Computed values

| formula | symmetry | theory | result |
|---|---|---|---|
| ZnNiFeF6 | P42nm | r²SCAN+U and HSE06 | maximum longitudinal piezoelectric stress coefficient 0.00 C/m2; maximum longitudinal piezoelectric coefficient d_33* 0.0 pC/N; largest shear component of the piezoelectric strain tensor 0.1 pC/N; hydrostatic charge coefficient d_h (absolute value) 0.0 pC/N; effective g_33 along the optimum direction 1.0 mV m/N; largest squared thickness coupling factor 0.0 % |
| DyAgTe2 | P-421m | r²SCAN+rVV10 and r²SCAN | maximum longitudinal piezoelectric stress coefficient 0.32 C/m2; maximum longitudinal piezoelectric coefficient d_33* 4.4 pC/N; largest shear component of the piezoelectric strain tensor 15.4 pC/N; hydrostatic charge coefficient d_h (absolute value) 0.0 pC/N; effective g_33 along the optimum direction 27.7 mV m/N; largest squared thickness coupling factor 0.7 % |
| Na2O2 | P-62m | r2SCAN | maximum longitudinal piezoelectric stress coefficient 0.17 C/m2; maximum longitudinal piezoelectric coefficient d_33* 2.4 pC/N; largest shear component of the piezoelectric strain tensor 4.7 pC/N; hydrostatic charge coefficient d_h (absolute value) 0.0 pC/N; effective g_33 along the optimum direction 56.1 mV m/N; largest squared thickness coupling factor 0.6 % |
| EuIr4In2Ge4 | I-42m | PBEsol+U | maximum longitudinal piezoelectric stress coefficient 0.26 C/m2; maximum longitudinal piezoelectric coefficient d_33* 1.3 pC/N; largest shear component of the piezoelectric strain tensor 3.5 pC/N; hydrostatic charge coefficient d_h (absolute value) 0.0 pC/N; effective g_33 along the optimum direction 3.9 mV m/N; largest squared thickness coupling factor 0.1 % |
| catamarcaite Cu6GeWS8 | - | r2SCAN | maximum longitudinal piezoelectric stress coefficient 0.00 C/m2; maximum longitudinal piezoelectric coefficient d_33* 0.1 pC/N; largest shear component of the piezoelectric strain tensor 0.2 pC/N; hydrostatic charge coefficient d_h (absolute value) 0.2 pC/N; effective g_33 along the optimum direction 1.5 mV m/N; largest squared thickness coupling factor 0.0 % |
| HgCd2Te2Se | Cmc21 | r²SCAN+rVV10 and r²SCAN | maximum longitudinal piezoelectric stress coefficient 0.18 C/m2; maximum longitudinal piezoelectric coefficient d_33* 5.6 pC/N; largest shear component of the piezoelectric strain tensor 10.1 pC/N; hydrostatic charge coefficient d_h (absolute value) 2.1 pC/N; effective g_33 along the optimum direction 45.1 mV m/N; largest squared thickness coupling factor 0.3 % |
| CdZnSi2As4 | I-4 | r2SCAN | maximum longitudinal piezoelectric stress coefficient 0.04 C/m2; maximum longitudinal piezoelectric coefficient d_33* 0.4 pC/N; largest shear component of the piezoelectric strain tensor 2.9 pC/N; hydrostatic charge coefficient d_h (absolute value) 0.0 pC/N; effective g_33 along the optimum direction 3.1 mV m/N; largest squared thickness coupling factor 0.0 % |
| Pb3Zr2TiO9 | P3m1 | r2SCAN | maximum longitudinal piezoelectric stress coefficient 8.58 C/m2; hydrostatic charge coefficient d_h (absolute value) 16.6 pC/N; effective g_33 along the optimum direction 82.1 mV m/N; largest squared thickness coupling factor 36.7 %; largest thickness-shear coupling k² 76.1 %; highest e_31,f under substrate clamping 15.1 C/m2 |